Simulation summary

* monoclinic Ag1 F4 Pd1 (space group C2/c, #15): HSE06 maximum absolute site-projected moment within Pd spheres 0.64 Bohr magnetons